DFT results

- KNaCdSnS4 in I-4, no. 82: PET-OMAD-S (machine-learned potential) lowest zone-centre optic mode frequency (negative when imaginary) 55.61 cm^-1
- NiAl4Si in P4/mmm, no. 123: PET-OMat-S (machine-learned potential) lowest zone-centre optic mode frequency (negative when imaginary) 161.6 cm^-1
- LiGaSeS in I212121, no. 24, -0.75% biaxial strain parallel to (001): CHGNet 0.3.0 (machine-learned potential) lowest zone-centre optic mode frequency (negative when imaginary) 54.56 cm^-1
- BaSr in Cmmm, no. 65: HSE06 lowest zone-centre optic mode frequency (negative when imaginary) 35.37 cm^-1
- manganese germanium nitride in P63/mmc, no. 194: r2SCAN lowest zone-centre optic mode frequency (negative when imaginary) 65.88 cm^-1
- Mn2Bi in P4/nmm: r2SCAN (remark: not the ground state; doubtful) lowest zone-centre optic mode frequency (negative when imaginary) 54.95 cm^-1
- LaPdGaN in P4/nmm, no. 129: PBEsol lowest zone-centre optic mode frequency (negative when imaginary) 87.63 cm^-1, 300 K lattice-scattering resistivity in the basal plane 24.88 μΩ-cm, 300 K lattice-scattering resistivity along c 33.62 μΩ-cm, λep 0.488, electron MFP at room temperature 7.099 nm
- Cu2AgAu in P2/m, no. 10: SevenNet-0 (machine-learned potential) lowest zone-centre optic mode frequency (negative when imaginary) 31.37 cm^-1
- In3GaP2Sb2 in Cm, no. 8: SG4 lowest zone-centre optic mode frequency (negative when imaginary) 29.12 cm^-1
- alpha′-Ag3In in Pm-3m, no. 221, uniaxially strained by -1% along [111]: r2SCAN (remark: doubtful: the k-mesh, or the interpolation on it, may be too coarse) lowest zone-centre optic mode frequency (negative when imaginary) 88.96 cm^-1
- Hf2SnSe6 in P-3m1, no. 164, +1.5% biaxial strain parallel to (0001): HSE06+D3 lowest zone-centre optic mode frequency (negative when imaginary) 13.98 cm^-1
- Mo2ZrS3Te3 in P3m1, no. 156, same cell size and shape as Hf2ZrS3Te3: rVV10 lowest zone-centre optic mode frequency (negative when imaginary) 13.42 cm^-1
- MgZn3S2Te2 in C2, no. 5, uniaxially strained by -0.8% along [100]: PET-OMat-S (machine-learned potential) lowest zone-centre optic mode frequency (negative when imaginary) 65.65 cm^-1
- Mg2Cd3S5 in R-3m, no. 166, +2% biaxial strain parallel to (10-10): PBEsol lowest zone-centre optic mode frequency (negative when imaginary) 46.03 cm^-1
- Hf2TiC2 in R-3m, no. 166: PBEsol lowest zone-centre optic mode frequency (negative when imaginary) 94.23 cm^-1, 300 K lattice-scattering resistivity in the basal plane 15.38 μΩ-cm, 300 K lattice-scattering resistivity along c 27.91 μΩ-cm, λep 0.191, electron MFP at room temperature 10.71 nm
- Nb2Mn3Sn in R-3m, no. 166, same cell size and shape as Nb2Mn3Ge: r2SCAN lowest zone-centre optic mode frequency (negative when imaginary) 75.43 cm^-1
- D022 VPt3 in I4/mmm, no. 139, uniaxially strained by +0.75% along [110]: PBEsol lowest zone-centre optic mode frequency (negative when imaginary) 117.5 cm^-1
- TaMo3C2N2 in P3m1, no. 156: PET-OMAD-S (machine-learned potential) lowest zone-centre optic mode frequency (negative when imaginary) 111.5 cm^-1
- CsLaSe2 in P-3m1, no. 164: r2SCAN lowest zone-centre optic mode frequency (negative when imaginary) 41.87 cm^-1, orientation-averaged phonon thermal conductivity at room temperature 1.831 W m-1 K-1, lattice contribution to the thermal conductivity normal to the c axis at room temperature 2.200 W m-1 K-1, c-axis lattice thermal conductivity at room temperature 1.094 W m-1 K-1, average lattice thermal conductivity of the isotopically pure crystal at room temperature 1.841 W m-1 K-1
- Zn2Si in R-3m: MACE-MPA-0 (machine-learned potential) lowest zone-centre optic mode frequency (negative when imaginary) -40.92 cm^-1
- V2Mn3Al in P4/mmm, no. 123: PBEsol lowest zone-centre optic mode frequency (negative when imaginary) 132.2 cm^-1
- Au2SnSb in R-3m, no. 166, (11-20) biaxial strain, ε∥ = +1.5%, ε⊥ = 0: PBEsol lowest zone-centre optic mode frequency (negative when imaginary) 73.78 cm^-1
- HfTiMoCu in F-43m, no. 216: PBEsol lowest zone-centre optic mode frequency (negative when imaginary) 166.2 cm^-1, λep 0.356, electron MFP at room temperature 5.412 nm
- Pb2SnCdSe4 in Pm, no. 6, same cell size and shape as Pb2SnZnSe4: PBEsol lowest zone-centre optic mode frequency (negative when imaginary) 18.08 cm^-1
- RbK2ReO4 in I-4, +1.6% biaxial strain in the (001) plane, other dimensions held: LC-ωPBE lowest zone-centre optic mode frequency (negative when imaginary) 71.82 cm^-1
- Ba2SnPbO6 in C2/m, -2% uniaxial strain along [100]: MACE-MPA-0 (machine-learned potential) lowest zone-centre optic mode frequency (negative when imaginary) 33.68 cm^-1
- Y2NiIn in P4/mmm: PBEsol lowest zone-centre optic mode frequency (negative when imaginary) 95.85 cm^-1, 300 K lattice-scattering resistivity in the basal plane 26.30 μΩ-cm, λep 0.431, electron MFP at room temperature 5.037 nm
- zirconium diantimonide in I4/mcm, no. 140: HSE06 lowest zone-centre optic mode frequency (negative when imaginary) 53.11 cm^-1
- Mo2Ru4CuAl in R-3m: PBEsol lowest zone-centre optic mode frequency (negative when imaginary) 111.5 cm^-1, 300 K lattice-scattering resistivity in the basal plane 39.06 μΩ-cm, 300 K lattice-scattering resistivity along c 36.99 μΩ-cm, λep 0.305, electron MFP at room temperature 6.638 nm
- ScAu4Zn3 in P4/mmm: PBEsol lowest zone-centre optic mode frequency (negative when imaginary) 30.09 cm^-1
- CaYC4 in Cmmm, no. 65, uniaxially strained by +2% along [001]: PBEsol lowest zone-centre optic mode frequency (negative when imaginary) 92.88 cm^-1
- trimagnesium dinitride in R-3c, no. 167, uniaxially strained by +1% along [0001]: r2SCAN lowest zone-centre optic mode frequency (negative when imaginary) 230.6 cm^-1, orientation-averaged phonon thermal conductivity at room temperature 16.65 W m-1 K-1, lattice contribution to the thermal conductivity normal to the c axis at room temperature 16.16 W m-1 K-1, c-axis lattice thermal conductivity at room temperature 17.63 W m-1 K-1, average lattice thermal conductivity of the isotopically pure crystal at room temperature 17.45 W m-1 K-1